FeNiP [P4/nmm] by rev-vdW-DF2 => unit cell volume 67.77 Å³, number of formula units Z 2, volume per atom 11.30 Å³
Ba6ZrO8 [Fm-3m] by r2SCAN+rVV10 => cell volume (Z = 4) 1235 Å³, volume per atom 20.59 Å³
goethite (FeO(OH)) [Pnma] by DFT (r2SCAN) => conventional cell volume (Z = 4) 138.4 Å³
ScNbO4 [C2/m] by DFT (r2SCAN) => cell volume 330.3 Å³, number of formula units Z 4
Ag4Zn2Ga5 [C2/m] by DFT (r2SCAN) => unit cell volume 366.7 Å³, number of formula units Z 2
B1 MgO by r2SCAN+D4 => unit cell volume (8 atoms) 73.75 Å³
SrAl2Si2 [P-3m1] by DFT (r2SCAN) => unit-cell volume (5 atoms) 113.1 Å³
Ho2Ge2O7 pyrogermanate by DFT (r2SCAN) => conventional cell volume (Z = 4) 567.6 Å³, volume per atom 12.90 Å³
Pd6Al5 [Immm] by MEAM (force field) => unit cell volume 307.6 Å³, number of atoms in the cell 22
CaLaPd2Si4 [Amm2] by DFT-PBEsol => unit cell volume (Z = 2) 299.7 Å³
AgCu2Al [F-43m] by SevenNet-0 (machine-learned potential) => volume of the unit cell 223.0 Å³, number of atoms in the cell 16, volume per atom 13.94 Å³
SrZn2PbTeSe3 [Pm] by PET-OMAD-S (machine-learned potential) => volume of the conventional unit cell 223.8 Å³, number of formula units Z 1, volume per atom 27.97 Å³
Sc4SnO8 [C2/m] by MACE-MPA-0 (machine-learned potential) => unit-cell volume 361.6 Å³, number of atoms in the cell 26
Ti2Cu3Al [P63/mmc] by DFT (r2SCAN) => cell volume (12 atoms) 166.9 Å³
Ga4AsP3 [P-43m] by DFT (LDA) => unit-cell volume 162.5 Å³, number of formula units Z 1, volume per atom 20.31 Å³
MgTi2Ir [Fm-3m] by DFT-PBEsol => conventional cell volume 250.2 Å³, number of formula units Z 4
B1 CaSe by DFT (LDA) => unit cell volume 195.3 Å³, number of formula units Z 4
K2NaGdCl6 [Fm-3m] by r2SCAN+rVV10 => unit cell volume 1176 Å³, number of formula units Z 4
Ti2VPd [P42/mmc] by r2SCAN+SOC => unit-cell volume 121.1 Å³, number of atoms in the cell 8, volume per atom 15.13 Å³
HSi2O3Br [R3] by rev-vdW-DF2 => unit cell volume (hexagonal axes, 21 atoms) 396.5 Å³
Rb3NpPu3S8 [R-3m] by r2SCAN+rVV10 => volume of the unit cell (hexagonal axes, 45 atoms) 1347 Å³
Rh2InTe [P21/c] by r2SCAN+rVV10 => unit-cell volume (Z = 4) 297.8 Å³
Gd3GaO [P-4m2] by DFT (r2SCAN) => unit-cell volume (5 atoms) 107.4 Å³
Ag2CuSiSTe3 [Cm] by DFT (r2SCAN) => unit cell volume (16 atoms) 418.7 Å³, volume per atom 26.17 Å³
KScO2 [R-3m] by DFT (r2SCAN) => cell volume V (hexagonal axes, Z = 3) 163.8 Å³
TaVSi4 [P2] by DFT-PBE => unit cell volume 248.4 Å³, number of atoms in the cell 18
Cr4MoN3 [P63/mmc] by DFT-PBEsol => unit cell volume 155.6 Å³, number of atoms in the cell 16, volume per atom 9.726 Å³
Cs2Tl2CdF6 [C2/m] by DFT (r2SCAN) => unit cell volume 539.7 Å³, number of formula units Z 2
Na2BaIn4Bi2Sb2 [R-3m] by r2SCAN+rVV10 => unit cell volume (hexagonal axes) 1122 Å³, number of formula units Z 3
Ta3Al3C5 [P63/mmc] by DFT (r2SCAN) => conventional cell volume (22 atoms) 244.3 Å³, volume per atom 11.10 Å³
RuAsSe [P21] by DFT (r2SCAN) => volume of the unit cell (Z = 4) 212.7 Å³, volume per atom 17.73 Å³
ZnReS4 [P2/m] by DFT-PBE => conventional cell volume 105.5 Å³, number of atoms in the cell 6